1. Mg₃Hf₄Zr₂N₃ (P-1): r2SCAN meta-GGA unit cell volume 209.4 Å³, number of formula units Z 1
2. Co₅Pt₄ (Cmcm): r2SCAN meta-GGA unit cell volume (36 atoms) 472.0 Å³, volume per atom 13.11 Å³
3. hcp Ar (P6₃/mmc): r²SCAN+D3(BJ) unit cell volume 74.27 Å³, number of atoms in the cell 2
4. GeCSi6 (Pm): optPBE-vdW unit cell volume (8 atoms) 145.0 Å³, volume per atom 18.13 Å³
5. La₂Hf₂O₇ pyrochlore: SevenNet-l3i5 (machine-learned potential) unit cell volume (88 atoms) 1263 Å³
6. Mg₂TiO₄ (Pbam): HSE06 hybrid DFT unit cell volume (14 atoms) 142.0 Å³
7. ZrMoN₂ (R-3m): SevenNet-l3i5 (machine-learned potential) unit cell volume (hexagonal axes) 137.1 Å³, number of formula units Z 3
8. Sr₃Mn₄Ge₄ (I-43m): r2SCAN meta-GGA unit cell volume (22 atoms) 497.9 Å³
9. KYIn₂Br₆ (R3): HISS+SOC unit cell volume (hexagonal axes, 30 atoms) 1165 Å³
10. WC-type NbN: r2SCAN meta-GGA unit cell volume 22.18 Å³, number of atoms in the cell 2
11. YRe2 (P63/mmc): PET-MAD-S 1.6 (machine-learned potential) unit cell volume 226.0 Å³, number of formula units Z 4
12. Mn2Ga5 (P4/mbm): SevenNet-0 (machine-learned potential) unit cell volume (14 atoms) 208.6 Å³
13. rutile GeO₂: r²SCAN+D4 unit cell volume 55.44 Å³, number of atoms in the cell 6
14. CsLa₈Au₂Ge₂As₅Te₂ (P-3m1): r²SCAN+rVV10 unit cell volume 614.0 Å³, number of formula units Z 1
15. CdZnGe₂O₆ (R3): RPBE+D3 unit cell volume (hexagonal axes) 342.1 Å³, number of formula units Z 3, volume per atom 11.40 Å³
16. SrMgF4 (P21): optB86b-vdW unit cell volume 961.9 Å³, number of formula units Z 12
17. Ru₃Rh (P6₃/mmc): DFT (PBEsol) unit cell volume 106.8 Å³, number of formula units Z 2, volume per atom 13.35 Å³
18. Ag₂HfSO₆ (R3): HSE06 hybrid DFT unit cell volume (hexagonal axes, Z = 3) 373.2 Å³
19. WSeTe (P-3m1): DFT-LDA unit cell volume (6 atoms) 131.2 Å³
20. Mg₄Pd₃Bi (R-3m): r2SCAN meta-GGA unit cell volume (hexagonal axes) 462.7 Å³, number of atoms in the cell 24, volume per atom 19.28 Å³
21. AlBNAs (P-6m2): optB88-vdW unit cell volume (Z = 1) 69.69 Å³
22. Ta3In (Pm-3n): r²SCAN+SOC unit cell volume 148.7 Å³, number of formula units Z 2
23. La₂Ag₃Cu (Cm): r²SCAN+SOC unit cell volume (12 atoms) 279.3 Å³
24. RuCoIr (I4mm): PET-OMat-S (machine-learned potential) unit cell volume (Z = 2) 78.32 Å³
25. BaCu₂Te₂ (P-3m1): BEEF-vdW unit cell volume 142.7 Å³, number of formula units Z 1
26. ScMoAs (Pnma): r2SCAN meta-GGA unit cell volume (Z = 4) 205.2 Å³
27. ReCu3Si8P12 (P1): r2SCAN meta-GGA unit cell volume 432.0 Å³, number of atoms in the cell 24, volume per atom 18.00 Å³
28. NaNSiO (R3m): DFT (PBEsol) unit cell volume (hexagonal axes, 12 atoms) 194.8 Å³
29. CsZnAlF₆ (Imma): DFT (PBE) unit cell volume 547.6 Å³, number of formula units Z 4
30. Pd₄B (P4₁22): r2SCAN meta-GGA unit cell volume (20 atoms) 272.4 Å³, volume per atom 13.62 Å³
31. Sr3Al2O6 (R-3m): r²SCAN+rVV10 unit cell volume (hexagonal axes, Z = 9) 1507 Å³, volume per atom 15.22 Å³
32. SrCaSi (Pnma): r²SCAN+rVV10 unit cell volume 359.3 Å³, number of formula units Z 4, volume per atom 29.94 Å³